Simulation summary

- white tin (Sn): GFN1-xTB (tight binding) unit cell volume (4 atoms) 88.88 Å³
- Al (R-3c): GGA-PBE volume of the conventional unit cell (hexagonal axes, 24 atoms) 408.1 Å³
- Mg2Sb2Sr (I4/mmm): r²SCAN volume of the unit cell 294.8 Å³, number of formula units Z 2
- CLi2O3 (C2/m): r²SCAN unit cell volume 213.1 Å³, number of atoms in the cell 24
- ScIn2Cu3O6 (C2/m): GGA-PBEsol unit cell volume (Z = 2) 319.6 Å³
- CuSeTe (P3m1): r²SCAN conventional cell volume (Z = 1) 62.67 Å³
- Ti8C4H (R-3m): r²SCAN unit cell volume (hexagonal axes) 481.3 Å³, number of atoms in the cell 39
- FrNaRbSb (P-3m1): GGA-PBEsol cell volume V (8 atoms) 346.8 Å³
- BiFeO6SrZr (R3): r²SCAN (remark: not the ground state) volume of the unit cell (hexagonal axes, 30 atoms) 399.4 Å³
- HfInZr2 (P4/mmm): PET-OMat-S (machine-learned potential) unit cell volume 88.76 Å³, number of atoms in the cell 4, volume per atom 22.19 Å³
- O8Si3Sn (Cmmm): r²SCAN unit-cell volume 211.6 Å³, number of formula units Z 2, volume per atom 8.816 Å³
- NaY2CuS4 (R3m): r²SCAN volume of the unit cell (hexagonal axes, Z = 3) 514.8 Å³, volume per atom 21.45 Å³
- Li5AlF8 (P4332): r²SCAN unit cell volume 530.9 Å³, number of formula units Z 4
- Co4Hf5Mo (P4/mmm): r²SCAN conventional cell volume 163.7 Å³, number of formula units Z 1
- AlInP2 (Pna21): r²SCAN+rVV10 conventional cell volume 364.2 Å³, number of formula units Z 4, volume per atom 22.76 Å³
- Y5TaN6 (C2/m): GGA-PBEsol cell volume (24 atoms) 319.9 Å³, volume per atom 13.33 Å³
- B2 GdAg (Pm-3m): LAK volume of the unit cell 52.29 Å³, number of formula units Z 1
- AlB2N3 (C2/m): r²SCAN+rVV10 cell volume V 247.4 Å³, number of atoms in the cell 24, volume per atom 10.31 Å³
- PtAlO2 (R-3m): r²SCAN unit cell volume (hexagonal axes, 12 atoms) 124.4 Å³, volume per atom 10.37 Å³
- KMg2RbSb2 (P4mm): mBEEF unit cell volume 199.8 Å³, number of formula units Z 1, volume per atom 33.30 Å³
- Cl4Cs3Tl (I4/mmm): GGA-PBEsol unit-cell volume 617.6 Å³, number of atoms in the cell 16, volume per atom 38.60 Å³
- TaAg5Zn4 (P4/mmm): DFT-LDA unit cell volume (10 atoms) 149.0 Å³, volume per atom 14.90 Å³
- Br5Cd2Cs (P31m): r²SCAN conventional cell volume (8 atoms) 297.5 Å³
- PdPtSeTe (Pmm2): DFT-LDA cell volume V (4 atoms) 93.58 Å³
- MoSb2Zr3 (P-4m2): GGA-PBEsol cell volume (Z = 1) 124.0 Å³
- RhC6N6H3 (P-31m): GGA-PBEsol volume of the unit cell 219.9 Å³, number of atoms in the cell 16, volume per atom 13.74 Å³
- CdLi2Mg (Fm-3m): DFT-LDA unit cell volume 269.4 Å³, number of formula units Z 4
- trirutile Fe2O6Te: r²SCAN volume of the unit cell (18 atoms) 193.5 Å³, volume per atom 10.75 Å³
- MgMnF6 (P312): WC volume of the unit cell (8 atoms) 88.55 Å³
- BaMo(BO3)2 (P-1): r²SCAN+U cell volume (Z = 1) 127.3 Å³
- YbCl2 (Pbca): PET-OMat (a learned potential that was trained on PBE), at its own relaxed structure and not DFT's unit cell volume 542.4 Å³, number of formula units Z 8
- SrHfN2 (P4/nmm): GGA-PBEsol volume of the unit cell 130.9 Å³, number of formula units Z 2, volume per atom 16.36 Å³